Computed values

With r2SCAN, we obtain for monoclinic FePt$_{3}$Ga [C2/c] a DOS at the Fermi level of 0.41 per eV per atom. Calculations on tetragonal RbCdPO$_{4}$ [I$\bar{4}$] with G0W0+BSE yield an E$_{B}$ of the lowest-lying direct exciton of 1.254 eV, a lowest optically allowed excitonic transition energy of 5.281 eV and an index of refraction n at a wavelength of 589 nm accounting for electron-hole attraction of 1.558. With PBEsol, we obtain for rhombohedral GdYIr$_{3}$Ga [R3m] (remark: without LO-TO splitting) a highest phonon wavenumber at q = 0 (without LO–TO splitting) of 278 cm⁻¹. With r2SCAN, we obtain for monoclinic TiNbAu [P2$_{1}$/m] a minimum Nb–Nb interatomic distance of 2.69 Å and a first-neighbor distance r(Ti–Au) of 2.78 Å. Calculations on AlRhO3 [R3m] with r2SCAN yield a ρ$_{calc}$ of 6.01 g/cm³, a decomposition energy ΔE$_{d}$ (compound minus competing phases) of 18 meV/atom and a cohesive energy (E$_{coh}$) of 5.61 eV/atom. Calculations on monoclinic Al$_{5}$P$_{3}$As$_{2}$ [C2] with PBEsol yield a calculated minimum vertical band gap of 1.755 eV. With PBEsol, we obtain for rhombohedral RaBaSe$_{2}$ [R$\bar{3}$m] a static dielectric constant of 13.8. With r²SCAN with HSE06 band edges, we obtain for Y on Ce's site in CeSiO4 [I41/amd] (in the growth that favours it most) (remark: further charges may be stable) a formation energy (E$_{F}$ = E$_{g}$/2) of 0.70 eV. With r2SCAN, we obtain for FeGa2N3 [Cmc21] (remark: not an altermagnet) a transport spin polarization for the optimal current direction of 0.00 %, a maximum altermagnetic spin splitting of 0.00 eV and an average altermagnetic spin splitting of 0.000 eV. Calculations on CB electrons in monoclinic ZnVO$_{3}$F [P2$_{1}$/m] with HSE06 + spin-orbit coupling yield a thermoelectric power at 900 K and a carrier density of 1e+18 cm⁻³ of -854 μV/K, a thermoelectric power at 900 K and a carrier density of 1e+19 cm⁻³ of -656 μV/K, a thermoelectric power at 900 K and a carrier density of 1e+20 cm⁻³ of -458 μV/K and a thermoelectric power at 900 K and a carrier density of 1e+21 cm⁻³ of -263 μV/K. With r2SCAN, we obtain for tetragonal CoNi [P4/nmm] (superlattice with a 2 + 2 repeat) a N(E) within ~0.4 eV of E$_{F}$ of 0.923 states/eV per atom, a spin polarization P close to the Fermi level of -72.79 % and a highest spin magnetic moment among all atomic sites of 1.942 Bohr magnetons. When CoNi (Fm-3m) is measured, the ordered moment is 1.8 μB (for Co, neutron diffraction). Calculations on substitutional Fe on the Si site (FeSi) in a-O$_{66.67}$Zr$_{16.67}$Si$_{16.67}$ (mean value for the sites sampled) with HSE06 (remark: this method missed its lab check; a learned potential made the glass) yield an unrelaxed charge transition level from E$_{VBM}$, -2 → -1 in the -2 geometry of 2.46 eV and a vertical charge transition level below the CBM, charge -2 to -1 of 3.11 eV.